DFT results

cubic IrSnZr₆ (space group Pm-3, cubic) | r2SCAN meta-GGA | heat of formation: -0.42 eV per atom
trigonal KS₈V₆ (space group P-3, trigonal) | r2SCAN meta-GGA | heat of formation: -1.34 eV per atom
monoclinic palladium ditelluride (space group C2/m, monoclinic) | r²SCAN+rVV10 | heat of formation: -0.31 eV per atom [experiment: PdTe2 (P-3m1): formation enthalpy = -75.75 kJ/mol (298.15 K, solution calorimetry)]
tetragonal Co₃Pt (space group I4/mmm, tetragonal) | r2SCAN meta-GGA | heat of formation: -0.07 eV per atom
trigonal I₅VY (space group P-3, trigonal) | r²SCAN+U+rVV10 | heat of formation: -1.25 eV per atom
monoclinic strontium superoxide (space group C2/c, monoclinic) | r2SCAN meta-GGA (remark: doubtful: it includes the strain energy of another functional's geometry) | heat of formation: -1.08 eV per atom
YCr2Fe10 (space group Immm) | r2SCAN meta-GGA | heat of formation: 0.10 eV per atom
ZrPt2Sn (space group P42/mmc) | r2SCAN meta-GGA | heat of formation: -0.70 eV per atom
orthorhombic AlLa₃Ru₃ (space group Cmcm, orthorhombic) | r2SCAN meta-GGA | heat of formation: -0.34 eV per atom
tetragonal titanium sesquioxide (space group I-42d, tetragonal) | r²SCAN+U | heat of formation: -2.94 eV per atom [experiment: Ti2O3 (R-3c): formation enthalpy = -1518 kJ/mol, or -3.147 eV/atom (298 K)]
cubic CdSr₄ (space group Pm-3m, cubic) | PET-OMat-S (machine-learned potential) | heat of formation: 0.00 eV per atom
trigonal CdMgS₄Zn₂ (space group P3m1, trigonal) | r²SCAN+D3(BJ) | heat of formation: -1.13 eV per atom
trigonal CCd₂V₂ (space group P-3m1, trigonal) | r2SCAN meta-GGA | heat of formation: -0.30 eV per atom
orthorhombic ClO₈Se₂Y₃ (space group Pnma, orthorhombic) | r2SCAN meta-GGA | heat of formation: -2.59 eV per atom
hexagonal Ag₅Sr (space group P6/mmm, hexagonal) | r2SCAN meta-GGA | heat of formation: -0.18 eV per atom
rhombohedral Al₃InPd₄ (space group R3, rhombohedral) | r2SCAN meta-GGA | heat of formation: -0.79 eV per atom